Within HSE06, ScInO3 (#148) (carriers: holes, level: amset-hse06, length: 16, thickness: 5, oxide: 1, gates: 2, supply: 0.7, off: -8) is found to have a subthreshold swing of the p-type transistor of 74 mV per decade, a drain-induced barrier lowering of the p-type transistor of 74 mV/V, a mobility of holes along the channel of 12.1 cm²/(V s) and a rate at which polar phonons scatter the channel's holes of 59.5 per ps.